Ca₃AlP₃ (calcium aluminum phosphide) in Pnma, at 300 K / r2SCAN / median speed of the phonons responsible for heat conduction along the hardest heat-flow direction 1.9 km/s / median phonon lifetime (heat-carrying modes, minimum-κ direction) 6.9 ps
HfCu₂TeSeS in C2/m, at 300 K / r2SCAN / median phonon group velocity (heat-carrying modes, κ_max direction) 1.5 km/s / median heat-carrier lifetime in the most thermally conductive direction 21 ps
post-perovskite magnesium metagermanate in Cmcm, at 300 K / r2SCAN / median speed of the phonons responsible for heat conduction along the hardest heat-flow direction 3.3 km/s / median phonon lifetime (heat-carrying modes, minimum-κ direction) 2.9 ps
RbEu₂Br₅ (rubidium europium bromide) in I4/mcm, at 300 K / r2SCAN+rVV10 / median speed of the phonons responsible for heat conduction along the hardest heat-flow direction 0.94 km/s / median phonon lifetime (heat-carrying modes, minimum-κ direction) 8.9 ps
SrGeIrO₆ in P3̄1c, at 300 K / r2SCAN / median phonon group velocity (heat-carrying modes, κ_max direction) 2.2 km/s / median heat-carrier lifetime in the most thermally conductive direction 12 ps
MgIn₂B₂O₆ in P1̄, at 300 K / r2SCAN / median speed of the phonons responsible for heat conduction along the hardest heat-flow direction 1.5 km/s / median phonon lifetime (heat-carrying modes, minimum-κ direction) 9.2 ps
ordered W₀.₂₅Mo₀.₇₅Te₀.₅Se₁.₅ in P6̄m2, at 600 K / r2SCAN+rVV10 / median phonon group velocity (heat-carrying modes, κ_max direction) 2.3 km/s / median heat-carrier lifetime in the most thermally conductive direction 18 ps
SnCaTeO₆ in P312, at 300 K / r2SCAN / median phonon group velocity (heat-carrying modes, κ_max direction) 2.6 km/s / median heat-carrier lifetime in the most thermally conductive direction 13 ps
MoO₅P in P4/n, at 600 K / r2SCAN+U+rVV10 / median speed of the phonons responsible for heat conduction along the hardest heat-flow direction 2.1 km/s / median phonon lifetime (heat-carrying modes, minimum-κ direction) 4.1 ps
α-gallium phosphate, at 600 K / r2SCAN / median v_g of heat-carrying phonons 2.8 km/s
CuO in I4/m, at 600 K / r2SCAN / median phonon group velocity (heat-carrying modes, κ_max direction) 2.7 km/s / median heat-carrier lifetime in the most thermally conductive direction 8.5 ps
Mn₂Ga₂S₅ (manganese gallium sulfide) in P3̄m1, at 300 K / r2SCAN+rVV10 / median phonon group velocity (heat-carrying modes, κ_max direction) 2.2 km/s / median heat-carrier lifetime in the most thermally conductive direction 8.2 ps
SnBiBS₄ in P2₁, at 300 K / r2SCAN+rVV10 / median phonon group velocity (heat-carrying modes, κ_max direction) 1.3 km/s / median heat-carrier lifetime in the most thermally conductive direction 5.3 ps